Computed values

* Ca4Sb2O(001) with a cubic ZnS(100) overlayer: r2SCAN+rVV10 separation work 0.93 J m-2, shortest film–substrate distance 2.54 Å, interface dipole 0.32 eV
* Sc10Ge4N3 [I4/mmm]: DFT-r2SCAN reflectance trough wavelength 670 nm, reflectivity at the dip 32 %
* Sc11ZrCo7B16 [P6/mmm]: DFT-r2SCAN calculated bandgap 0.00 eV
* Sr2Ca6Ni [Fm-3m]: DFT-r2SCAN real permittivity ε′ at 633 nm -8.5, imaginary part of the dielectric function at 633 nm 7.3
* Ba3Y4O9 [R32], XPS O 1s signal, reference: IrO2, in space group 136: DFT-r2SCAN binding energy with respect to the top of the valence band 527.31 eV, shift in binding energy -2.69 eV, initial-state contribution to the core-level shift -4.16 eV, final-state contribution to the core-level shift 1.47 eV
* GdCo4B4 [P42/nmc]: DFT-r2SCAN shortest B–B bond length 1.76 Å, Co–B nearest-neighbor distance 2.05 Å, Gd–Co nearest-neighbor distance 2.83 Å
* ThAgSn [P63/mmc]: DFT-r2SCAN electric field gradient Vzz at Th -11.3 ×10²¹ V/m², Th quadrupolar asymmetry parameter ηQ 0.00, modulus of the thorium nuclear quadrupole coupling e²Qq/h 851 MHz, highest nuclear quadrupole resonance frequency of thorium 255 MHz, electric field gradient Vzz at Ag 7.48 ×10²¹ V/m², Ag quadrupolar asymmetry parameter ηQ 0.00
* HfTi5Fe6 [Cmmm]: DFT-r2SCAN stiffness coefficient c11 341 GPa, stiffness coefficient c12 162 GPa, stiffness coefficient c13 97.7 GPa, stiffness coefficient c22 342 GPa, stiffness coefficient c23 96.3 GPa, stiffness coefficient c33 409 GPa
* Pr4Bi3 [I-43d], (1 1 0)-oriented surface, a half layer of Bi termination above Pr: r2SCAN+rVV10 workfunction 3.45 eV
* KPrO2(0001) covered by MgCl2(0001): r2SCAN+rVV10 with HSE06 band edges (remark: 4f levels left out) valence-band offset (MgCl2 minus KPrO2) -6.09 eV, conduction-band offset (MgCl2 minus KPrO2) -4.12 eV
* PtNbSe4 [P2/m]: r2SCAN+D3(BJ) frequency of the lowest Γ-point optical mode (negative values denote imaginary frequencies) -115.8 cm-1
* Sr2MnWO6 [P21/c], at 300 kelvin: r2SCAN+U κL 2.8 W/m·K, phonon thermal conductivity of the isotopically pure crystal 2.8 W/m·K, lattice thermal conductivity including grain-boundary scattering (100 nm grains) 2.2 W/m·K, lattice thermal diffusivity αL 1.1 mm²/s, CV per unit volume 2.59 MJ/(m³ K), heat-capacity-weighted anharmonic linewidth-to-frequency ratio in percent 3.3
* ordered CdTe0.75S0.25 [Pmm2]: DFT-r2SCAN thermal expansion contribution to the band gap temperature coefficient at 300 K 0.02 meV/K, ΔEg from zero-point lattice expansion -4 meV, ΔEg(300 K) from thermal expansion (incl. zero-point) 4 meV
* NaHg5 [Immm]: DFT-r2SCAN magnetization M 0.00 μB per atom
* K3NpO4 [P2/c]: DFT-r2SCAN O a-axis RMS displacement at 298 K 0.104 Å, u_rms(O) along b at 298 K 0.102 Å, u_rms of O along c at 298 K 0.105 Å
* Nb2CrMn [Fm-3m], +2% uniaxial strain along [001]: DFT-PBEsol frequency of the lowest Γ-point optical mode (negative values denote imaginary frequencies) 219.8 cm-1